Simulation summary

* silver tetrachloroaurate (No. 15), Li in an interstitial position, in equilibrium with the phases into which the crystal would decompose: r2SCAN+rVV10 with HSE06 band edges (remark: further charges may be stable) E$_{f}$(q = +1, E$_{F}$ = E$_{VBM}$) -0.40 eV, E$_{f}$(q = -1, E$_{F}$ = E$_{VBM}$) 2.79 eV
* Mg$_{2}$(BO$_{3}$)F (No. 62), Si at the B position, in the growth that favours it most: r2SCAN with HSE06 band edges E$_{f}$(q = +1, E$_{F}$ = E$_{VBM}$) -1.17 eV, E$_{f}$(q = 0, E$_{F}$ = E$_{VBM}$) 2.36 eV, E$_{f}$(q = -1, E$_{F}$ = E$_{VBM}$) 6.40 eV
* bismuth iodide (No. 162), Cu in an interstitial position, in the growth that favours it most: r2SCAN+rVV10 with HSE06 band edges E$_{f}$(q = +3, E$_{F}$ = E$_{VBM}$) -1.17 eV, E$_{f}$(q = +2, E$_{F}$ = E$_{VBM}$) -1.24 eV, E$_{f}$(q = +1, E$_{F}$ = E$_{VBM}$) -0.67 eV, E$_{f}$(q = 0, E$_{F}$ = E$_{VBM}$) 1.65 eV, E$_{f}$(q = -1, E$_{F}$ = E$_{VBM}$) 4.21 eV
* KNa$_{2}$P$_{3}$O$_{9}$ (No. 2), Ca at the Na position, site 2i at 0.23 0.93 0.83, in the growth that favours it most: r2SCAN with HSE06 band edges E$_{f}$(q = +1, E$_{F}$ = E$_{VBM}$) -3.54 eV, E$_{f}$(q = -1, E$_{F}$ = E$_{VBM}$) 5.82 eV
* CdBeTe$_{2}$ (No. 122), N at the Te position, in the growth that favours it most: r2SCAN+rVV10 with HSE06 band edges E$_{f}$(q = +1, E$_{F}$ = E$_{VBM}$) 4.42 eV, E$_{f}$(q = 0, E$_{F}$ = E$_{VBM}$) 3.80 eV, E$_{f}$(q = -1, E$_{F}$ = E$_{VBM}$) 3.86 eV
* Ca$_{2}$MgAs$_{2}$ (No. 36), Ca-on-Mg antisite defect, in the growth that favours it most: r2SCAN+rVV10 with HSE06 band edges E$_{f}$(q = 0, E$_{F}$ = E$_{VBM}$) 0.71 eV, E$_{f}$(q = -1, E$_{F}$ = E$_{VBM}$) 3.10 eV
* β-Ga2O3 (C2/m), In on Ga's site, site 4i at 0.34 0 0.19, in the growth that favours it most: r2SCAN with HSE06 band edges E$_{f}$(q = 0, E$_{F}$ = E$_{VBM}$) 0.41 eV
* WMoTe$_{2}$Se$_{2}$ (No. 187), Nb at the Mo position, in the growth that favours it most: r2SCAN+rVV10 with HSE06 band edges E$_{f}$(q = 0, E$_{F}$ = E$_{VBM}$) 0.62 eV, E$_{f}$(q = -1, E$_{F}$ = E$_{VBM}$) 0.87 eV
* wurtz-stannite Li$_{2}$CdSiS$_{4}$, S vacancy defect, site 4b at 0.22 0.83 0.88, in the growth that favours it most: r2SCAN with HSE06 band edges (remark: further charges may be stable) E$_{f}$(q = +2, E$_{F}$ = E$_{VBM}$) -1.53 eV, E$_{f}$(q = +1, E$_{F}$ = E$_{VBM}$) 0.09 eV, E$_{f}$(q = 0, E$_{F}$ = E$_{VBM}$) 1.76 eV, E$_{f}$(q = -1, E$_{F}$ = E$_{VBM}$) 5.24 eV, E$_{f}$(q = -2, E$_{F}$ = E$_{VBM}$) 9.15 eV
* samarium oxyfluoride (No. 166), C at the O position, in the growth that favours it most: r2SCAN with HSE06 band edges (remark: further charges may be stable) E$_{f}$(q = +4, E$_{F}$ = E$_{VBM}$) -7.17 eV, E$_{f}$(q = +3, E$_{F}$ = E$_{VBM}$) -4.39 eV, E$_{f}$(q = +2, E$_{F}$ = E$_{VBM}$) -2.26 eV, E$_{f}$(q = 0, E$_{F}$ = E$_{VBM}$) 3.88 eV, E$_{f}$(q = -1, E$_{F}$ = E$_{VBM}$) 7.21 eV
* kotoite (magnesium orthoborate), O vacancy defect, site 8h at 0.2 0.7 0.36, in the growth that favours it most: r2SCAN with HSE06 band edges E$_{f}$(q = +2, E$_{F}$ = E$_{VBM}$) -5.14 eV, E$_{f}$(q = +1, E$_{F}$ = E$_{VBM}$) -1.19 eV, E$_{f}$(q = 0, E$_{F}$ = E$_{VBM}$) 2.41 eV, E$_{f}$(q = -1, E$_{F}$ = E$_{VBM}$) 8.65 eV, E$_{f}$(q = -2, E$_{F}$ = E$_{VBM}$) 15.10 eV
* Cu$_{2}$CdSiSeS$_{3}$ (No. 8), P at the Si position, in the growth that favours it most: r2SCAN with HSE06 band edges E$_{f}$(q = +1, E$_{F}$ = E$_{VBM}$) 1.11 eV, E$_{f}$(q = 0, E$_{F}$ = E$_{VBM}$) 2.70 eV, E$_{f}$(q = -1, E$_{F}$ = E$_{VBM}$) 4.38 eV, E$_{f}$(q = -2, E$_{F}$ = E$_{VBM}$) 6.86 eV
* Ruddlesden-Popper Ba$_{2}$ZrS$_{4}$, Nb at the Zr position, in the growth that favours it most: r2SCAN+rVV10 with HSE06 band edges (remark: further charges may be stable; The perfect crystal gains by a distortion that a defect or a carrier set off in another calculation, so it is probably unstable at 0 K, and these numbers are for the undistorted form) E$_{f}$(q = +1, E$_{F}$ = E$_{VBM}$) -0.90 eV, E$_{f}$(q = 0, E$_{F}$ = E$_{VBM}$) 0.09 eV, E$_{f}$(q = -1, E$_{F}$ = E$_{VBM}$) 2.18 eV
* ZnInGaO4 (R3m), Pb on Zn's site, in the growth that favours it most: r2SCAN with HSE06 band edges (remark: further charges may be stable) E$_{f}$(q = +2, E$_{F}$ = E$_{VBM}$) -2.42 eV, E$_{f}$(q = 0, E$_{F}$ = E$_{VBM}$) 1.68 eV
* ordered Hf$_{0.5}$Zr$_{0.5}$O$_{2}$ (No. 2), Hf vacancy defect, in the growth that favours it most: r2SCAN with HSE06 band edges (remark: further charges may be stable) E$_{f}$(q = 0, E$_{F}$ = E$_{VBM}$) 6.53 eV, E$_{f}$(q = -1, E$_{F}$ = E$_{VBM}$) 8.45 eV, E$_{f}$(q = -2, E$_{F}$ = E$_{VBM}$) 10.32 eV, E$_{f}$(q = -3, E$_{F}$ = E$_{VBM}$) 12.02 eV, E$_{f}$(q = -4, E$_{F}$ = E$_{VBM}$) 14.01 eV
* Sr$_{4}$AlNbO$_{8}$ (No. 14), Pr at the Sr position, site 4e at 0.21 0.22 0.55, in the growth that favours it most: r2SCAN with HSE06 band edges (remark: further charges may be stable) E$_{f}$(q = +1, E$_{F}$ = E$_{VBM}$) -3.80 eV
* MgB$_{9}$N (No. 166), Si at the N position, in the growth that favours it most: r2SCAN with HSE06 band edges (remark: further charges may be stable) E$_{f}$(q = +1, E$_{F}$ = E$_{VBM}$) 2.99 eV, E$_{f}$(q = 0, E$_{F}$ = E$_{VBM}$) 4.04 eV, E$_{f}$(q = -1, E$_{F}$ = E$_{VBM}$) 6.17 eV
* In2S3 (R-3c), Zn on In's site, in the growth that favours it most: r2SCAN with HSE06 band edges E$_{f}$(q = +3, E$_{F}$ = E$_{VBM}$) -0.41 eV, E$_{f}$(q = +2, E$_{F}$ = E$_{VBM}$) 0.64 eV, E$_{f}$(q = +1, E$_{F}$ = E$_{VBM}$) 1.52 eV, E$_{f}$(q = -1, E$_{F}$ = E$_{VBM}$) 2.29 eV
* lead uranate (No. 57), U-on-Pb antisite defect, in the growth that favours it most: r2SCAN with HSE06 band edges (remark: further charges may be stable) E$_{f}$(q = +4, E$_{F}$ = E$_{VBM}$) -4.46 eV, E$_{f}$(q = +3, E$_{F}$ = E$_{VBM}$) -3.68 eV, E$_{f}$(q = +2, E$_{F}$ = E$_{VBM}$) -2.13 eV, E$_{f}$(q = +1, E$_{F}$ = E$_{VBM}$) -0.36 eV, E$_{f}$(q = 0, E$_{F}$ = E$_{VBM}$) 1.53 eV, E$_{f}$(q = -1, E$_{F}$ = E$_{VBM}$) 3.31 eV
* CdSnSbP (No. 9), C at the Sb position, in the growth that favours it most: r2SCAN+rVV10 with HSE06 band edges E$_{f}$(q = 0, E$_{F}$ = E$_{VBM}$) 3.42 eV, E$_{f}$(q = -1, E$_{F}$ = E$_{VBM}$) 3.44 eV
* ilmenite-type CuVO3 (R-3), Si on V's site, in the growth that favours it most: r2SCAN with HSE06 band edges E$_{f}$(q = 0, E$_{F}$ = E$_{VBM}$) 2.12 eV, E$_{f}$(q = -1, E$_{F}$ = E$_{VBM}$) 2.22 eV
* Gd2S3-type yttrium(III) oxide, Mn at the Y position, site 4c at 0.26 0.25 0.95, in the growth that favours it most: r2SCAN with HSE06 band edges (remark: further charges may be stable) E$_{f}$(q = +1, E$_{F}$ = E$_{VBM}$) -0.29 eV, E$_{f}$(q = -1, E$_{F}$ = E$_{VBM}$) 3.91 eV
* CuAlSeS (No. 24), Mg at the Al position, in the growth that favours it most: r2SCAN with HSE06 band edges E$_{f}$(q = 0, E$_{F}$ = E$_{VBM}$) 1.18 eV, E$_{f}$(q = -1, E$_{F}$ = E$_{VBM}$) 1.33 eV
* LiNbO3-type ZnSnO3 (R3c), interstitial Sn, in the growth that favours it most: r2SCAN with HSE06 band edges (remark: further charges may be stable) E$_{f}$(q = +4, E$_{F}$ = E$_{VBM}$) -7.98 eV
* SrBi$_{2}$O$_{4}$ (No. 12), O vacancy defect, site 4i at 0.33 0 0.58, in the growth that favours it most: r2SCAN+rVV10 with HSE06 band edges (remark: further charges may be stable) E$_{f}$(q = +2, E$_{F}$ = E$_{VBM}$) -3.13 eV, E$_{f}$(q = +1, E$_{F}$ = E$_{VBM}$) -0.89 eV, E$_{f}$(q = 0, E$_{F}$ = E$_{VBM}$) 1.35 eV
* zinc gallium selenide (No. 111), F at the Se position, in the growth that favours it most: r2SCAN with HSE06 band edges E$_{f}$(q = +1, E$_{F}$ = E$_{VBM}$) 0.12 eV, E$_{f}$(q = -1, E$_{F}$ = E$_{VBM}$) 3.42 eV
* KDyS$_{2}$ (No. 166), Dy vacancy defect, in the growth that favours it most: r2SCAN+rVV10 with HSE06 band edges (remark: further charges may be stable) E$_{f}$(q = +3, E$_{F}$ = E$_{VBM}$) 1.76 eV, E$_{f}$(q = +2, E$_{F}$ = E$_{VBM}$) 2.17 eV, E$_{f}$(q = +1, E$_{F}$ = E$_{VBM}$) 2.48 eV, E$_{f}$(q = 0, E$_{F}$ = E$_{VBM}$) 3.90 eV, E$_{f}$(q = -1, E$_{F}$ = E$_{VBM}$) 4.82 eV, E$_{f}$(q = -2, E$_{F}$ = E$_{VBM}$) 5.87 eV
* SrIn2S4 (Fddd), In on S's site, site 32h at 0.02 -0.0 0.66, in the growth that favours it most: r2SCAN+rVV10 with HSE06 band edges (remark: further charges may be stable) E$_{f}$(q = +1, E$_{F}$ = E$_{VBM}$) 0.44 eV, E$_{f}$(q = 0, E$_{F}$ = E$_{VBM}$) 2.79 eV, E$_{f}$(q = -1, E$_{F}$ = E$_{VBM}$) 5.24 eV, E$_{f}$(q = -2, E$_{F}$ = E$_{VBM}$) 8.50 eV, E$_{f}$(q = -3, E$_{F}$ = E$_{VBM}$) 11.54 eV
* RbBi$_{5}$Te$_{8}$ (No. 12), Bi vacancy defect, site 4i at 0.2 0 0.85, in the growth that favours it most: r2SCAN+rVV10 with HSE06 band edges (remark: further charges may be stable) E$_{f}$(q = +3, E$_{F}$ = E$_{VBM}$) 0.33 eV, E$_{f}$(q = +2, E$_{F}$ = E$_{VBM}$) 0.56 eV, E$_{f}$(q = +1, E$_{F}$ = E$_{VBM}$) 0.63 eV, E$_{f}$(q = 0, E$_{F}$ = E$_{VBM}$) 1.39 eV, E$_{f}$(q = -1, E$_{F}$ = E$_{VBM}$) 1.52 eV, E$_{f}$(q = -3, E$_{F}$ = E$_{VBM}$) 2.50 eV
* Ca$_{2}$ZnO$_{3}$ (No. 36), native O interstitial, in the growth that favours it most: r2SCAN with HSE06 band edges E$_{f}$(q = +1, E$_{F}$ = E$_{VBM}$) 1.46 eV, E$_{f}$(q = 0, E$_{F}$ = E$_{VBM}$) 2.22 eV, E$_{f}$(q = -1, E$_{F}$ = E$_{VBM}$) 3.83 eV, E$_{f}$(q = -2, E$_{F}$ = E$_{VBM}$) 6.20 eV
* orthorhombic perovskite calcium zirconium sulfide, Zr vacancy defect, in the growth that favours it most: r2SCAN with HSE06 band edges E$_{f}$(q = +4, E$_{F}$ = E$_{VBM}$) 0.85 eV, E$_{f}$(q = +3, E$_{F}$ = E$_{VBM}$) 1.45 eV, E$_{f}$(q = +2, E$_{F}$ = E$_{VBM}$) 1.62 eV, E$_{f}$(q = +1, E$_{F}$ = E$_{VBM}$) 2.49 eV, E$_{f}$(q = 0, E$_{F}$ = E$_{VBM}$) 2.80 eV, E$_{f}$(q = -1, E$_{F}$ = E$_{VBM}$) 4.49 eV
* LiBeP (P4/nmm), Cu on Be's site, in the growth that favours it most: r2SCAN with HSE06 band edges E$_{f}$(q = 0, E$_{F}$ = E$_{VBM}$) 0.62 eV, E$_{f}$(q = -1, E$_{F}$ = E$_{VBM}$) 0.84 eV